r2SCAN+U predicts that MnPO4 (C2/c) has a density of states effective mass for electrons of 1.5 m_e, an effective density of states at the conduction band edge at 300 K of 4.8e+19 cm⁻³, a spacing of the two lowest conduction bands in the spin channel of the CBM of 0.73 eV, a spin splitting between the conduction band edges of 1.90 eV, an effective mass of a hole (m*_h) of 2.8 m_e and a hole density-of-states effective mass of 2.7 m_e. r2SCAN gives rhombohedral Ba4RhO6 (R-3c, #167) a density of states effective mass for electrons of 12 m_e, an effective density of states at the conduction band edge at 300 K of 1e+21 cm⁻³, a spacing of the two lowest conduction bands in the spin channel of the CBM of 0.00 eV, an effective mass of a hole (m*_h) of 2.8 m_e, a hole density-of-states effective mass of 2.9 m_e and an effective valence band density of states (300 K) of 1.2e+20 cm⁻³. r2SCAN+rVV10 gives tetragonal Ca3MgSe4 (P4/mmm, #123) a density of states effective mass for electrons of 0.73 m_e, an effective density of states at the conduction band edge at 300 K of 1.6e+19 cm⁻³, a CB1–CB2 separation of 0.49 eV, an effective mass of a hole (m*_h) of 0.81 m_e, a hole density-of-states effective mass of 1.3 m_e and an effective valence band density of states (300 K) of 3.5e+19 cm⁻³. r2SCAN+U predicts that Co3Cr(PO4)4 (Pm) has a density of states effective mass for electrons of 11 m_e, an effective density of states at the conduction band edge at 300 K of 9e+20 cm⁻³, a spacing of the two lowest conduction bands in the spin channel of the CBM of 0.00 eV, a spin splitting between the conduction band edges of 0.06 eV, an effective mass of a hole (m*_h) of 5.5 m_e and a hole density-of-states effective mass of 5.7 m_e. r2SCAN+rVV10 gives Rb6ICl5 (C2/m) a density of states effective mass for electrons of 0.41 m_e, an effective density of states at the conduction band edge at 300 K of 6.7e+18 cm⁻³, a CB1–CB2 separation of 1.71 eV, an effective mass of a hole (m*_h) of 15 m_e, a hole density-of-states effective mass of 11 m_e and an effective valence band density of states (300 K) of 9.3e+20 cm⁻³. r2SCAN+U predicts that triclinic Ca2Mn(AsO4)2·2H2O (P-1, #2) has a density of states effective mass for electrons of 0.47 m_e, an effective density of states at the conduction band edge at 300 K of 8e+18 cm⁻³, a spacing of the two lowest conduction bands in the spin channel of the CBM of 1.24 eV, a hole density-of-states effective mass of 23 m_e, an effective valence band density of states (300 K) of 2.8e+21 cm⁻³ and a spacing between the uppermost valence band and the next one of like spin of 0.43 eV. r2SCAN gives orthorhombic BaNb8O14 (Pbam, #55) a density of states effective mass for electrons of 1.6 m_e, an effective density of states at the conduction band edge at 300 K of 5.1e+19 cm⁻³, a CB1–CB2 separation of 0.11 eV, an effective mass of a hole (m*_h) of 3.4 m_e, a hole density-of-states effective mass of 7.6 m_e and an effective valence band density of states (300 K) of 5.3e+20 cm⁻³. r2SCAN+U predicts that Nb2MoO6 (P2/c) has a density of states effective mass for electrons of 2.8 m_e, an effective density of states at the conduction band edge at 300 K of 1.2e+20 cm⁻³, a spacing of the two lowest conduction bands in the spin channel of the CBM of 0.03 eV, an effective mass of a hole (m*_h) of 2.8 m_e, a hole density-of-states effective mass of 4.3 m_e and an effective valence band density of states (300 K) of 2.2e+20 cm⁻³. r2SCAN+rVV10 gives monoclinic SrAuSbTe3 (P21/m, #11) a density of states effective mass for electrons of 0.59 m_e, an effective density of states at the conduction band edge at 300 K of 1.1e+19 cm⁻³, a CB1–CB2 separation of 0.26 eV, an effective mass of a hole (m*_h) of 0.72 m_e, a hole density-of-states effective mass of 2.1 m_e and an effective valence band density of states (300 K) of 7.5e+19 cm⁻³. r2SCAN+rVV10 gives monoclinic SrTeSe2 (Pm, #6) a density of states effective mass for electrons of 0.52 m_e, an effective density of states at the conduction band edge at 300 K of 9.4e+18 cm⁻³, a CB1–CB2 separation of 0.25 eV, an effective mass of a hole (m*_h) of 0.55 m_e, a hole density-of-states effective mass of 1.0 m_e and an effective valence band density of states (300 K) of 2.6e+19 cm⁻³. r2SCAN+rVV10 gives KSrYCl6 (P-31c) a density of states effective mass for electrons of 6.9 m_e, an effective density of states at the conduction band edge at 300 K of 4.6e+20 cm⁻³, a CB1–CB2 separation of 0.00 eV, an effective mass of a hole (m*_h) of 5.1 m_e, a hole density-of-states effective mass of 8.2 m_e and an effective valence band density of states (300 K) of 5.8e+20 cm⁻³. r2SCAN predicts that K2BaTa2O7 (I4/mmm) has a density of states effective mass for electrons of 1.2 m_e, an effective density of states at the conduction band edge at 300 K of 3.2e+19 cm⁻³, a CB1–CB2 separation of 0.07 eV, an effective mass of a hole (m*_h) of 3.7 m_e, a hole density-of-states effective mass of 5.5 m_e and an effective valence band density of states (300 K) of 3.2e+20 cm⁻³. r2SCAN predicts that triclinic AgZrF6 (P-1, #2) has a density of states effective mass for electrons of 19 m_e, an effective density of states at the conduction band edge at 300 K of 2e+21 cm⁻³, a spacing of the two lowest conduction bands in the spin channel of the CBM of 4.59 eV, an effective mass of a hole (m*_h) of 11 m_e, a hole density-of-states effective mass of 11 m_e and an effective valence band density of states (300 K) of 9.2e+20 cm⁻³. r2SCAN predicts that tetragonal AgSO4 (I-4, #82) has a density of states effective mass for electrons of 6.1 m_e, an effective density of states at the conduction band edge at 300 K of 3.8e+20 cm⁻³, an effective mass of a hole (m*_h) of 7.4 m_e, a hole density-of-states effective mass of 8.6 m_e, an effective valence band density of states (300 K) of 6.3e+20 cm⁻³ and a spacing between the uppermost valence band and the next one of like spin of 0.52 eV. r2SCAN+rVV10 gives orthorhombic C8H4N4O2Pb (C2221, #20) a density of states effective mass for electrons of 11 m_e, an effective density of states at the conduction band edge at 300 K of 9.6e+20 cm⁻³, a CB1–CB2 separation of 0.00 eV, an effective mass of a hole (m*_h) of 2.7 m_e, a hole density-of-states effective mass of 8.9 m_e and an effective valence band density of states (300 K) of 6.6e+20 cm⁻³. r2SCAN+U+rVV10 predicts that RbCo2ScCl8 (C2/m) has a density of states effective mass for electrons of 13 m_e, an effective density of states at the conduction band edge at 300 K of 1.1e+21 cm⁻³, a spacing of the two lowest conduction bands in the spin channel of the CBM of 0.05 eV, an effective mass of a hole (m*_h) of 12 m_e, a hole density-of-states effective mass of 13 m_e and an effective valence band density of states (300 K) of 1.2e+21 cm⁻³. r2SCAN+U predicts that BaMgVF6 (P-31c) has a density of states effective mass for electrons of 0.35 m_e, an effective density of states at the conduction band edge at 300 K of 5.1e+18 cm⁻³, a spacing of the two lowest conduction bands in the spin channel of the CBM of 0.95 eV, a spin splitting between the conduction band edges of 0.20 eV, a hole density-of-states effective mass of 31 m_e and an effective valence band density of states (300 K) of 4.2e+21 cm⁻³. r2SCAN gives tetragonal Ra2NiN2 (I4/mmm, #139) a density of states effective mass for electrons of 1.0 m_e, an effective density of states at the conduction band edge at 300 K of 2.6e+19 cm⁻³, a spacing of the two lowest conduction bands in the spin channel of the CBM of 0.26 eV, an effective mass of a hole (m*_h) of 11 m_e, a hole density-of-states effective mass of 14 m_e and an effective valence band density of states (300 K) of 1.3e+21 cm⁻³. r2SCAN+rVV10 predicts that trigonal FrCaBiCl6 (P312, #149) has a density of states effective mass for electrons of 2.1 m_e, an effective density of states at the conduction band edge at 300 K of 7.7e+19 cm⁻³, a CB1–CB2 separation of 0.26 eV, an effective mass of a hole (m*_h) of 13 m_e, a hole density-of-states effective mass of 11 m_e and an effective valence band density of states (300 K) of 9.1e+20 cm⁻³. r2SCAN gives orthorhombic K2EuNb5O15 (Pbam, #55) a density of states effective mass for electrons of 12 m_e, an effective density of states at the conduction band edge at 300 K of 9.8e+20 cm⁻³, a spacing of the two lowest conduction bands in the spin channel of the CBM of 0.00 eV, a spin splitting between the conduction band edges of 1.73 eV, an effective mass of a hole (m*_h) of 5.7 m_e and a hole density-of-states effective mass of 7.2 m_e. r2SCAN predicts that NaPmS2 (R-3m) has a density of states effective mass for electrons of 1.3 m_e, an effective density of states at the conduction band edge at 300 K of 3.9e+19 cm⁻³, a CB1–CB2 separation of 2.58 eV, an effective mass of a hole (m*_h) of 1.4 m_e, a hole density-of-states effective mass of 4.6 m_e and an effective valence band density of states (300 K) of 2.5e+20 cm⁻³. r2SCAN predicts that monoclinic Cs2RbRuO4 (C2, #5) has a density of states effective mass for electrons of 6.8 m_e, an effective density of states at the conduction band edge at 300 K of 4.5e+20 cm⁻³, a spacing of the two lowest conduction bands in the spin channel of the CBM of 0.02 eV, an effective mass of a hole (m*_h) of 14 m_e, a hole density-of-states effective mass of 13 m_e and an effective valence band density of states (300 K) of 1.2e+21 cm⁻³. r2SCAN+rVV10 gives C9H8N2O2S (P21) a density of states effective mass for electrons of 5.0 m_e, an effective density of states at the conduction band edge at 300 K of 2.8e+20 cm⁻³, a CB1–CB2 separation of 0.00 eV, an effective mass of a hole (m*_h) of 5.1 m_e, a hole density-of-states effective mass of 9.8 m_e and an effective valence band density of states (300 K) of 7.7e+20 cm⁻³. r2SCAN+U gives triclinic CrSi4O10 (P-1, #2) a density of states effective mass for electrons of 18 m_e, an effective density of states at the conduction band edge at 300 K of 1.9e+21 cm⁻³, a spacing of the two lowest conduction bands in the spin channel of the CBM of 0.02 eV, a spin splitting between the conduction band edges of 1.18 eV, an effective mass of a hole (m*_h) of 39 m_e and a hole density-of-states effective mass of 9.9 m_e.